crystal; symmetry; method; remark; magnetic moment [μB/formula unit]
Na2RaSrAs2; P4/nmm; r2SCAN+rVV10; -; 0.00
Ni4Cu3; I4/mmm; MS-B86bl; other calculations of this phase find no net moment; 2.07
BaMnO2; P3121, #152; r²SCAN; other calculations of this phase find no net moment; 5.0
Mn3FeB16; P2/m; r²SCAN; the magnetic order is undecided; 0.62
LiCo2O4; C2/c, #15; r2SCAN+U; -; 0.00
Fe2PtPdNi4; Pmmm, #47; GGA-PBEsol; another spin order may be lower; 9.33
MnFe2B4; Immm, #71; r²SCAN; -; 0.00
cobalt monogermanide; Pm-3m, #221; LDA; -; 0.48
AgCuSe4; P212121, #19; rev-vdW-DF2; -; 0.00
YInSe3; R3m; r2SCAN+rVV10; -; 0.00
alpha-manganese(II) sulfate; -; HSE; in its own antiferromagnetic order; 0.00
TaVP; Pnma, #62; r²SCAN; -; 0.00
Pa2Ga; I4/mcm, #140; GGA-PBE; -; 0.00
TiMnTe8; P422, #89; GGA-PBEsol; another spin order may be lower; 1.95
YbZnH3; Pm-3m, #221; r²SCAN; -; 0.00
La2FeAlSe6; Fm-3m, #225; HSE; "doubtful: the run may have ended in a false, metastable or unconverged electronic or spin state; another spin order may be lower"; 5.00